compound & space group & system & measured & functional & remark & result \\
\hline
Mo2AlRh & P4/mmm & - & - & DFT-r2SCAN & - & basal-plane ρλ 9.802 10⁻¹⁶ Ω m²; bulk resistivity × MFP, c direction 11.97 10⁻¹⁶ Ω m² \\
Ti on amorphous HfO2 & - & - & - & r²SCAN with HSE06 band edges & a learned potential made the glass; doubtful & Schottky barrier to the valence band 4.33 eV \\
VTe2/1L Bi2Se3 contact & - & - & - & r²SCAN+rVV10 & - & unrelaxed work of adhesion 0.257 J/m2; sheet-to-surface distance 3.53 Å; WF of the contact 4.82 eV; VL shift on addition of the two-dimensional layer 0.150 eV \\
AgMnPdO4 & Imma & - & - & DFT-HSE06 & - & magnitude of the largest Mn magnetic moment within atomic spheres 3.41 Bohr magnetons \\
BaNi4Ga6 & P-6m2 & - & - & DFT-r2SCAN & - & principal EFG component V_zz at the Ba site -3.95 ×10²¹ V/m²; η_Q(Ba) 0.00; magnitude of the Ba quadrupole coupling constant 22.5 MHz; highest ν_NQR(Ba) 11.3 MHz \\
Ra5Si2N6 & P2_12_12_1 & substitutional K on the Ra site & - & the study of a defect (r²SCAN, against HSE06's band edges, with one trapped carrier's self-interaction removed) & - & mid-gap defect formation energy in the most favourable chemical-potential limit 1.28 eV \\
MnAl3 & I4/mmm & double counting: fixed, kelvin: 600 & MnAl3 (phase not stated): band gap = 0 eV (metallic, no gap) & r²SCAN+DMFT at 600 K with a fixed double counting, paramagnetic & - & DMFT gap in the paramagnetic phase 0.0 eV; largest unscreened (instantaneous) local moment along one axis within DMFT 2.32 Bohr magnetons \\
AgBi2TeS3 & R-3m & - & - & r²SCAN+rVV10 & - & partial DOS of Ag 4d states at E_F per eV and Ag atom 0.18; partial DOS of Bi 6s states at E_F per eV and Bi atom 0.13; partial DOS of Bi 6p states at E_F per eV and Bi atom 0.021; partial DOS of Te 5s states at E_F per eV and Te atom 0.004; partial DOS of Te 5p states at E_F per eV and Te atom 0.95; partial DOS of S 3p states at E_F per eV and S atom 0.33 \\
Hf6Ni7Ga16 & Fm-3m & - & - & DFT-r2SCAN & - & principal EFG component V_zz at the Hf site 8.98 ×10²¹ V/m²; η_Q(Hf) 0.00; magnitude of the Hf quadrupole coupling constant 732 MHz; highest ν_NQR(Hf) 157 MHz \\
AgNb3O8 & Ibam & Nb-on-Ag antisite defect & - & r²SCAN with HSE06 band edges & further charges may be stable & emission FWHM at room temperature for hole capture in charge state +3 0.59 eV \\
KScSiSe4 & P21/m & - & - & DFT-HSE06 & - & calculated minimum direct energy gap 2.37 eV; bandgap calculated with spin–orbit coupling (SOC) 2.27 eV \\
RaMnO3 & P6_3/mmc & - & - & r²SCAN with spin–orbit coupling & - & orbital magnetic moment of manganese with spins along c -0.009 Bohr magnetons; orbital moment μ_L of Mn for b-axis magnetisation -0.011 Bohr magnetons \\